Computed values

Q: What does DFT (r2SCAN) give for ordered Mg0.8Zn0.2 (I4/m)?
A: The distance between the nearest magnesium and zinc atoms is 2.98 angstrom.

Task: estimate the HSE03 result for CaScTeSe (R3m).
Answer: mean density of states in a window of roughly ±0.2 eV centred on E_F 0.461 states/eV per atom and mean Fermi speed 4.784 10⁵ m/s

Q: What does DFT (r2SCAN) give for Hf4Co7Ge6 (Im-3m)?
A: The average volume of hafnium atoms by Bader partitioning is 12.8 Å³, the average volume of cobalt atoms by Bader partitioning is 12.7 Å³ and the average volume of germanium atoms by Bader partitioning is 16.1 Å³.

Task: estimate the AM05 result for Ag2InGa2Sn3 (C222).
Answer: theoretical band gap E_g 0.00 eV

Q: What does GW (G0W0@r2SCAN) give for Mg2ZnSSe2 (Imm2)?
A: The theoretical band gap E_g is 3.90 eV.

Q: What does G0W0@r2SCAN (with r2SCAN's spin-orbit coupling added) give for CsAgZrSe2S (Cmcm)?
A: The theoretical minimum direct band gap (G0W0+SOC) is 1.50 eV and the theoretical E_g,dir − E_g (G0W0+SOC) is 0.00 eV.

Task: estimate the r2SCAN + SOC result for SrCeAg2F8 (Pmmm).
Answer: valence-band spin-splitting energy 0.00 meV, α (VB spin splitting) 0.00 eV Å, conduction-band spin splitting Δ_c 0.00 meV and spin-splitting coefficient α for conduction electrons 0.00 eV Å

Q: What does r2SCAN+rVV10 give for NH4Au(SCN)2 (C2/c)?
A: The number of electrons in occupied 1s states per H atom is 0.5, the normalized first moment of the occupied H 1s projected density of states about the VBM is -8.92 eV, the number of electrons in occupied 3p states per S atom is 4.2 and the normalized first moment of the occupied S 3p projected density of states about the VBM is -3.65 eV.

Task: estimate the r2SCAN+rVV10 result for a Li-on-Bi substitution in trirutile MgBi2O6 (sublattice concentration 1/8).
Answer: total magnetic moment per cell 4.001 μ_B and maximum site-projected spin moment 0.759 μ_B

Task: estimate the DFT (r2SCAN) result for BaAu2(SO4)4 (C2/m) (at T = 300 K).
Answer: frequency ω at which the normalized cumulative κ_L of 100 nm grains reaches 90% 402 1/cm

Task: estimate the DFT (r2SCAN) result for La8Ru2Zn (C2/m).
Answer: number of electrons in occupied 5d states per La atom 2.2, centroid of the occupied La 5d PDOS (E_F = 0) -1.33 eV, number of electrons in occupied 4f states per La atom 0.1, centroid of the occupied La 4f PDOS (E_F = 0) -1.57 eV, number of electrons in occupied 4d states per Ru atom 7.3 and centroid of the occupied Ru 4d PDOS (E_F = 0) -2.49 eV

Q: What does DFT (r2SCAN) give for SrPdGa2Ge (Imm2)?
A: The average partial charge on strontium by Bader partitioning is 1.37 e, the average partial charge on palladium by Bader partitioning is -0.71 e, the average partial charge on gallium by Bader partitioning is -0.03 e and the average partial charge on germanium by Bader partitioning is -0.60 e.